First-principles data

When Zr6SiP2 in P-62m, no. 189 is calculated with r2SCAN+SOC, the conventional cell volume (9 atoms) is 171.5 Å³.
When WMoCo2 in P4/mmm, no. 123 is calculated with MS2, the conventional cell volume is 50.66 Å³, the number of atoms in the cell is 4 and the volume per atom is 12.66 Å³.
We ran GGA-PBEsol on HfZrSi2 in Pmn21, no. 31 and found that its conventional cell volume is 135.8 Å³, its number of formula units Z is 2 and its volume per atom is 16.98 Å³.
When Y3IrO7 in C2221, no. 20 is calculated with SevenNet-l3i5 (machine-learned potential) (remark: not the ground state), the conventional cell volume (Z = 4) is 588.4 Å³.
We ran mBEEF on Ag2AuTlTiS4 in P-42m and found that its conventional cell volume (9 atoms) is 233.8 Å³.
When C10H8I2N2Pt in C2/c, no. 15 is calculated with rVV10, the conventional cell volume (Z = 4) is 1180 Å³ and the volume per atom is 12.82 Å³.
We ran GGA-PBEsol on Pt2CuAl in P2/m, no. 10 and found that its conventional cell volume (4 atoms) is 55.79 Å³ and its volume per atom is 13.95 Å³.
We ran GGA-PBEsol on RbSbO2 in C2/c, no. 15 and found that its conventional cell volume (16 atoms) is 332.0 Å³ and its volume per atom is 20.75 Å³.
We ran optB88-vdW on HgF2 in Pnma, no. 62 and found that its conventional cell volume is 161.8 Å³ and its number of formula units Z is 4.
When MnRh5In4 in P4/mmm, no. 123 is calculated with MACE-MPA-0 (machine-learned potential), the conventional cell volume (10 atoms) is 164.3 Å³ and the volume per atom is 16.43 Å³.
We ran PET-OMAD-S (machine-learned potential) on WMoRh2 in Cmmm, no. 65 and found that its conventional cell volume is 114.7 Å³ and its number of atoms in the cell is 8.
When δ-MoN in P63mc, no. 186 is calculated with r²SCAN, the conventional cell volume is 160.6 Å³ and the number of atoms in the cell is 16.
When PtCoNi2Si4 in Pm is calculated with GGA-PBEsol, the conventional cell volume (Z = 1) is 99.81 Å³.
When GaAlB2As4 in P1 is calculated with r²SCAN, the conventional cell volume is 291.2 Å³ and the number of formula units Z is 2.
We ran GGA-PBE on ScPtSn in P-62c, no. 190 and found that its conventional cell volume is 356.8 Å³ and its number of formula units Z is 6.
We ran PET-OMAD-S (machine-learned potential) on SbTe4 in P4/mcc and found that its conventional cell volume is 309.1 Å³ and its number of formula units Z is 2.
When Rb4PoSe in P4/mmm, no. 123 is calculated with r2SCAN+rVV10, the conventional cell volume is 287.1 Å³ and the number of atoms in the cell is 6.
When Pb2GeSSe2 in I4mm, no. 107 is calculated with MACE-MPA-0 (machine-learned potential), the conventional cell volume (12 atoms) is 335.4 Å³ and the volume per atom is 27.95 Å³.
We ran GGA-PBE on SnBi2Te4 in I-4m2, no. 119 and found that its conventional cell volume is 502.6 Å³, its number of atoms in the cell is 14 and its volume per atom is 35.90 Å³.
We ran r²SCAN on Ca7AgGe7(PF6)F42 in R3, no. 146 and found that its conventional cell volume (hexagonal axes) is 2676 Å³, its number of atoms in the cell is 192 and its volume per atom is 13.94 Å³.
We ran r²SCAN on 9R Li in R-3m and found that its conventional cell volume (hexagonal axes) is 189.5 Å³ and its number of atoms in the cell is 9.
We ran r2SCAN+SOC on Au2Sn in Cmc21, no. 36 and found that its conventional cell volume is 248.1 Å³ and its number of atoms in the cell is 12.
When 4H-Ge is calculated with r²SCAN, the conventional cell volume is 182.9 Å³ and the number of atoms in the cell is 8.
We ran GGA-PBEsol on AgBGe in P63/mmc and found that its conventional cell volume is 88.35 Å³ and its number of formula units Z is 2.
We ran r²SCAN on ScPd5In4 in P4/mmm, no. 123 and found that its conventional cell volume is 175.3 Å³, its number of formula units Z is 1 and its volume per atom is 17.53 Å³.
When CsSrBr3 in Pnma is calculated with GGA-PBEsol, the conventional cell volume is 791.6 Å³ and the number of atoms in the cell is 20.
When SrHg2InTe4 in P222, no. 16 is calculated with r²SCAN, the conventional cell volume is 542.1 Å³ and the number of formula units Z is 2.
We ran PET-OMat-S (machine-learned potential) on NbW2Pd3 in P4/mmm, no. 123 and found that its conventional cell volume (Z = 1) is 94.48 Å³ and its volume per atom is 15.75 Å³.
We ran r2SCAN+rVV10 on ZnAl2GeSe6 in Fdd2, no. 43 and found that its conventional cell volume (80 atoms) is 1964 Å³ and its volume per atom is 24.55 Å³.
When BaPtCuZn in R3m, no. 160 is calculated with r2SCAN+SOC, the conventional cell volume (hexagonal axes, 12 atoms) is 276.4 Å³.
We ran r²SCAN on NbSe in Pm-3m, no. 221 and found that its conventional cell volume is 127.8 Å³ and its number of atoms in the cell is 6.
When Sr3CuO2F4 in P4/mmm, no. 123 is calculated with r²SCAN, the conventional cell volume (Z = 1) is 148.2 Å³ and the volume per atom is 14.82 Å³.